First-principles data

AcPtAl3 in I4mm, tetragonal by DFT-r2SCAN → conventional cell volume (Z = 2) 213.8 Å³, volume per atom 21.38 Å³
AlTlP2 in I-42d, tetragonal by DFT-PBEsol → cell volume V (Z = 4) 374.0 Å³
CaYAuTe3 in C2/m, monoclinic by r²SCAN+rVV10 → unit cell volume 709.7 Å³, number of atoms in the cell 24
SrLaAg2Ga2 in P-3m1 by r²SCAN+SOC → conventional cell volume 151.3 Å³, number of formula units Z 1
LiBa4CuC2O10 in I-42m by MACE-MPA-0 (machine-learned potential) → conventional cell volume 525.5 Å³, number of atoms in the cell 36
Ni2Rh3 in C2/m, monoclinic by DFT-r2SCAN → conventional cell volume (10 atoms) 126.8 Å³, volume per atom 12.68 Å³
YMgNiZn in F-43m, cubic by DFT-r2SCAN → unit cell volume 290.1 Å³, number of atoms in the cell 16
FeCoIrAl in F-43m, cubic by DFT-r2SCAN → unit cell volume 202.9 Å³, number of formula units Z 4